Calculated properties

- hexagonal manganese diboride (space group P6/mmm): PBEsol (remark: not the ground state) cell volume 22.00 Å³, number of atoms in the cell 3